r2SCAN gives intermetallic TiMoGa6 (P4/mmm) a ⟨V_Bader⟩(Ti) of 10.8 Å3, a ⟨V_Bader⟩(Mo) of 17.1 Å3 and a ⟨V_Bader⟩(Ga) of 15.5 Å3.
r2SCAN predicts that ordered Sr0.5Ca0.5Ga2O4 (Imm2) (calculated at 300 K) has a 50% thermal conductivity accumulation frequency at 100 nm grain size of 73 1/cm and a 90% thermal conductivity accumulation frequency at 100 nm grain size of 302 1/cm.
r²SCAN+rVV10 gives NaInGeTe4 (I-4) a mean atomic volume of 34.8 Å3/atom.
PBEsol predicts that Hg4ZnSe2Te3 (Imm2) has a minimum optical phonon frequency ω_min at the Γ point (imaginary modes negative) of 14.56 1/cm.
PBEsol+DMFT predicts that FeCN2 (P-6m2) has a highest long-lived on-site d-electron moment in the paramagnetic (PM) phase of 3.690 μB and a largest instantaneous d-electron local moment of 3.738 μB.
r²SCAN shifted to the HSE06 gap with spin–orbit coupling gives Th2H2TeS2 (R-3m) an ordinary index no at 589 nm (E ⊥ c) of 2.96 and a real part of the refractive index for E ∥ c at 589 nm of 2.92.
r2SCAN gives HfZrIn2 (P4/mmm) an average QTAIM charge of Hf of 0.79 e, an average QTAIM charge of Zr of 0.87 e and an average QTAIM charge of In of -0.83 e.
r2SCAN gives Pd replacing Ag (site 2 of 4) in intermetallic Ag9Ga2Sn (P4/mmm) (substituted fraction x = 1/18) (remark: doubtful) an energy of substitution of -0.83 eV.
r2SCAN predicts that Cd on Ge's site in amorphous GeO2 (mean over sites) (remark: the same calculation in HSE06 failed its lab check; a learned potential made the glass) has an E(0/-1) - E_VBM of 2.27 eV, an E(-1/-2) - E_VBM of 2.15 eV and an E(0/-2) - E_VBM of 2.21 eV.
r²SCAN+rVV10 predicts that the lithium indium plutonium bromide LiIn2PuBr6 (R-3) has a valence-band separation Ev1 − Ev2 within the VBM spin channel of 0.16 eV and a splitting between the highest spin-up and highest spin-down valence states of 0.74 eV.
PBEsol gives RbKTl2Br3Cl (Pm) a conduction-band effective mass of 0.43 m0.
r²SCAN+rVV10 gives a neutral S vacancy defect (site 3 of 5) in ordered Hf0.75Zr0.25S1.25Te0.75 (Pm) (24-atom host supercell, chemical potentials taken from the elemental phases) (remark: doubtful: it includes the strain energy of another functional's geometry) a formation energy of 4.69 eV.